Simulation summary

Task: estimate the GGA-PBEsol result for orthorhombic TaCrIrNi [Pmmm].
Answer: cell volume V 52.89 Å³ and number of atoms in the cell 4

Task: estimate the r²SCAN result for trigonal Ba2Mg2AsPH2 [P31m].
Answer: cell volume V 525.3 Å³ and number of formula units Z 3

Q: What does r²SCAN give for orthorhombic Ho3Ag3Ga8 [Immm]?
A: The cell volume V (28 atoms) is 518.8 Å³.

Task: estimate the GGA-PBE result for Ga3NAs2 [P3m1].
Answer: volume of the conventional unit cell (6 atoms) 119.1 Å³ and volume per atom 19.85 Å³

Q: What does HSE give for Sc2TeS2 [Cc]?
A: The conventional cell volume is 472.6 Å³ and the number of formula units Z is 4.

Q: What does r²SCAN give for tetragonal ordered Hf0.5Ti2.5Sn2 [P4/m]?
A: The volume of the conventional unit cell is 197.8 Å³, the number of atoms in the cell is 10 and the volume per atom is 19.78 Å³.

Task: estimate the GGA-PBE result for CsAg [Fm-3m].
Answer: volume of the conventional unit cell 464.5 Å³, number of atoms in the cell 8 and volume per atom 58.06 Å³

Task: estimate the GGA-PBEsol result for L10 NbIr.
Answer: volume of the unit cell 31.12 Å³ and number of formula units Z 1

Task: estimate the r²SCAN result for orthorhombic YbPdAl [Pnma].
Answer: cell volume (Z = 4) 235.3 Å³

Q: What does r²SCAN give for SnGeTe2 [R-3m]?
A: The unit-cell volume (hexagonal axes) is 705.1 Å³, the number of formula units Z is 6 and the volume per atom is 29.38 Å³.

Task: estimate the MACE-MPA-0 (machine-learned potential) result for hexagonal TaNbN2 [P-6m2].
Answer: unit cell volume 43.34 Å³ and number of formula units Z 1

Task: estimate the GGA-PBE result for matlockite-type barium fluorochloride [P4/nmm].
Answer: cell volume 143.9 Å³ and number of atoms in the cell 6

Task: estimate the r²SCAN result for orthorhombic Ag2Sn [Cmcm].
Answer: cell volume 237.3 Å³ and number of formula units Z 4

Task: estimate the HSE result for Pt3SnO8 [R-3m].
Answer: volume of the conventional unit cell (hexagonal axes, Z = 3) 502.9 Å³

Q: What does r²SCAN give for tetragonal La2Ni3AlSn4 [P-4m2]?
A: The cell volume V is 210.4 Å³ and the number of formula units Z is 1.

Q: What does r2SCAN+rVV10 give for Hg4AsI5 [Cmce]?
A: The cell volume is 2893 Å³ and the number of formula units Z is 8.

Q: What does r2SCAN+rVV10 give for triclinic TlOsCl5 [P-1]?
A: The unit cell volume (Z = 2) is 344.7 Å³.

Q: What does r²SCAN give for AgAl2B6 [P6/mmm]?
A: The volume of the unit cell (9 atoms) is 82.53 Å³ and the volume per atom is 9.170 Å³.

Q: What does SevenNet-0 (machine-learned potential) give for AlGaZnO4 [Imma]?
A: The unit cell volume is 287.8 Å³ and the number of atoms in the cell is 28.

Task: estimate the PET-OMat-S (machine-learned potential) result for TiV3Cr8 [P-4m2].
Answer: unit cell volume (12 atoms) 153.1 Å³

Q: What does r2SCAN+D3(BJ) give for tetragonal Te (tellurium) [P41]?
A: The cell volume is 139.7 Å³ and the number of atoms in the cell is 4.

Q: What does GGA-PBE give for Cs3Sb2I9 [P-3m1]?
A: The volume of the conventional unit cell (14 atoms) is 691.8 Å³.

Task: estimate the HSE result for monoclinic Na2In2GeS6 [Cc].
Answer: conventional cell volume 1141 Å³ and number of formula units Z 4

Task: estimate the r2SCAN+rVV10 result for rock-salt calcium oxide.
Answer: cell volume (Z = 4) 109.2 Å³ and volume per atom 13.65 Å³